Calculated properties

Q: What does r²SCAN give for Pd3Cu (space group Imm2)?
A: The Im ε_inter at ħω = 0.5 eV is 86, the Im ε_inter at ħω = 0.75 eV is 52, the Im ε_inter at ħω = 1 eV is 37, the Im ε_inter at ħω = 1.25 eV is 29, the Im ε_inter at ħω = 1.5 eV is 25 and the Im ε_inter at ħω = 2 eV is 20.

Q: What does r²SCAN give for Mn6FeSnN2 (manganese iron tin nitride) (space group P4/mmm)?
A: The Im ε_inter at ħω = 3 eV is 13 and the Im ε_inter at ħω = 5 eV is 8.2.

Task: estimate the r²SCAN result for intermetallic Ti5CoZn4 (space group P4/mmm).
Answer: Im ε_inter at ħω = 3 eV 15 and Im ε_inter at ħω = 5 eV 6.4

Q: What does r²SCAN give for Ag3Pd3Se8 (silver palladium selenide) (space group R-3m)?
A: The Im ε_inter at ħω = 3 eV is 8.9 and the Im ε_inter at ħω = 5 eV is 3.2.

Q: What does r²SCAN give for intermetallic ScTaRu (space group Cmcm)?
A: The Im ε_inter at ħω = 3 eV is 16 and the Im ε_inter at ħω = 5 eV is 13.

Q: What does r²SCAN give for Y2PdAu3Ge4 (space group P-4m2)?
A: The Im ε_inter at ħω = 0.5 eV is 58, the Im ε_inter at ħω = 0.75 eV is 40, the Im ε_inter at ħω = 1 eV is 23, the Im ε_inter at ħω = 1.25 eV is 29, the Im ε_inter at ħω = 1.5 eV is 29 and the Im ε_inter at ħω = 2 eV is 19.

Q: What does r²SCAN give for intermetallic IrCu2Zn8 (space group Immm)?
A: The Im ε_inter at ħω = 0.5 eV is 43, the Im ε_inter at ħω = 0.75 eV is 34, the Im ε_inter at ħω = 1 eV is 50, the Im ε_inter at ħω = 1.25 eV is 42, the Im ε_inter at ħω = 1.5 eV is 31 and the Im ε_inter at ħω = 2 eV is 17.

Task: estimate the r²SCAN result for Sc2C (scandium carbide) (space group P-31m).
Answer: Im ε_inter at ħω = 0.5 eV 34, Im ε_inter at ħω = 0.75 eV 21, Im ε_inter at ħω = 1 eV 13, Im ε_inter at ħω = 1.25 eV 12, Im ε_inter at ħω = 1.5 eV 15 and Im ε_inter at ħω = 2 eV 14

Q: What does r²SCAN give for GeV4Se4S4 (space group F-43m)?
A: The Im ε_inter at ħω = 3 eV is 10 and the Im ε_inter at ħω = 5 eV is 8.3.

Task: estimate the r²SCAN result for intermetallic Sr2MgZn5 (space group Cmcm).
Answer: Im ε_inter at ħω = 3 eV 7.4 and Im ε_inter at ħω = 5 eV 3.1

Q: What does r²SCAN give for intermetallic Ba3Ca2Mg2Au4 (space group P-3m1)?
A: The Im ε_inter at ħω = 0.5 eV is 58, the Im ε_inter at ħω = 0.75 eV is 43, the Im ε_inter at ħω = 1 eV is 36, the Im ε_inter at ħω = 1.25 eV is 28, the Im ε_inter at ħω = 1.5 eV is 21 and the Im ε_inter at ħω = 2 eV is 10.

Task: estimate the r²SCAN result for intermetallic NiPd4In5 (space group P4/mmm).
Answer: Im ε_inter at ħω = 0.5 eV 11, Im ε_inter at ħω = 0.75 eV 3.6, Im ε_inter at ħω = 1 eV 2.2, Im ε_inter at ħω = 1.25 eV 2.3, Im ε_inter at ħω = 1.5 eV 3.8 and Im ε_inter at ħω = 2 eV 8.2

Task: estimate the r²SCAN result for intermetallic AgAuAl (space group P-6m2).
Answer: Im ε_inter at ħω = 3 eV 10 and Im ε_inter at ħω = 5 eV 3.6

Task: estimate the r²SCAN result for intermetallic Zn7GaAl4 (space group P-3m1).
Answer: Im ε_inter at ħω = 0.5 eV 112, Im ε_inter at ħω = 0.75 eV 125, Im ε_inter at ħω = 1 eV 57, Im ε_inter at ħω = 1.25 eV 32, Im ε_inter at ħω = 1.5 eV 25 and Im ε_inter at ħω = 2 eV 27

Q: What does r²SCAN give for β-NiZn (space group Pm-3m)?
A: The Im ε_inter at ħω = 0.5 eV is 24, the Im ε_inter at ħω = 0.75 eV is 20, the Im ε_inter at ħω = 1 eV is 17, the Im ε_inter at ħω = 1.25 eV is 19, the Im ε_inter at ħω = 1.5 eV is 18 and the Im ε_inter at ħω = 2 eV is 14.

Task: estimate the r²SCAN result for intermetallic Y3ScAl8 (space group P3m1).
Answer: Im ε_inter at ħω = 0.5 eV 72, Im ε_inter at ħω = 0.75 eV 42, Im ε_inter at ħω = 1 eV 35, Im ε_inter at ħω = 1.25 eV 25, Im ε_inter at ħω = 1.5 eV 21 and Im ε_inter at ħω = 2 eV 28

Task: estimate the r²SCAN result for Hf2SnC MAX phase (space group P6_3/mmc).
Answer: Im ε_inter at ħω = 3 eV 16 and Im ε_inter at ħω = 5 eV 12

Q: What does r²SCAN give for SrPdAgIn (space group R3m)?
A: The Im ε_inter at ħω = 3 eV is 5.2 and the Im ε_inter at ħω = 5 eV is 3.8.

Task: estimate the r²SCAN+rVV10 result for intermetallic Ca2RuGa (space group R3m).
Answer: Im ε_inter at ħω = 3 eV 5.6 and Im ε_inter at ħω = 5 eV 2.8

Q: What does r²SCAN give for Sm2ReC2 (samarium rhenium carbide) (space group Pnma)?
A: The Im ε_inter at ħω = 3 eV is 9.8 and the Im ε_inter at ħω = 5 eV is 7.7.

Q: What does r²SCAN give for intermetallic Mg3WIr4 (space group P4/mmm)?
A: The Im ε_inter at ħω = 3 eV is 21 and the Im ε_inter at ħω = 5 eV is 8.8.

Task: estimate the r²SCAN result for hcp Pt (space group P6_3/mmc).
Answer: Im ε_inter at ħω = 3 eV 13 and Im ε_inter at ħω = 5 eV 5.1

Task: estimate the r²SCAN result for quadruple perovskite LaCu3Ru4O12.
Answer: Im ε_inter at ħω = 0.5 eV 31, Im ε_inter at ħω = 0.75 eV 12, Im ε_inter at ħω = 1.25 eV 3.6 and Im ε_inter at ħω = 2 eV 7.3

Task: estimate the r²SCAN result for intermetallic FeRh2Pt (space group I-4m2).
Answer: Im ε_inter at ħω = 3 eV 19 and Im ε_inter at ħω = 5 eV 5.4